Formula & Symmetry & System & Theory & Remark & Result \\
\hline
LiMg$_4$Os$_2$H$_{13}$ & P6$_3$/mmc & Dy at the Li position (DyLi) & r2SCAN with HSE06 band edges & further charges may be stable & 300 K emission peak width (FWHM) for capture of a VBM hole by the +1 charge state 0.50 eV \\
Cu$_2$MgSiSe$_4$ & Pmn2$_1$ & Al at the Mg position (AlMg) & hybrid DFT (HSE06) & - & 300 K emission peak width (FWHM) for capture of a VBM hole by the 0 charge state 0.31 eV \\
HfZr$_3$O$_8$ & P1 & O-site vacancy (VO), at (0.34, 0.36, 0.4), Wyckoff 1a & hybrid DFT (HSE06) & further charges may be stable & 300 K emission peak width (FWHM) for capture of a VBM hole by the +1 charge state 0.65 eV \\
TiGe$_2$O$_6$ & C2/c & Ti self-interstitial (Ti$_\text{i}$) & r2SCAN with HSE06 band edges & further charges may be stable & PL FWHM (300 K, electron capture, initial charge +4) 0.60 eV \\